AlIn8Sc7Se16 (space group No. 12); HSEsol; unit-cell volume (Z = 2) 1565 Å³
GaAcCaO4 (space group No. 107); r²SCAN+D3(BJ); unit-cell volume 184.7 Å³; number of atoms in the cell 14
BiNa3S4 (space group No. 121); r²SCAN+SOC; unit-cell volume (Z = 2) 474.6 Å³
CrNaF6 (space group No. 225); r2SCAN meta-GGA; unit-cell volume (32 atoms) 519.2 Å³; volume per atom 16.22 Å³
MgZnCl4 (space group C2/m); PBE+D3; unit-cell volume 264.5 Å³; number of formula units Z 2
NiIrSrP2 (space group No. 119); HSE06 hybrid DFT; unit-cell volume 177.1 Å³; number of formula units Z 2
VPuKCl6 (space group No. 163); r²SCAN+U+rVV10; unit-cell volume (18 atoms) 522.9 Å³
LiAsSe2 (space group No. 14); r2SCAN meta-GGA; unit-cell volume 440.6 Å³; number of formula units Z 4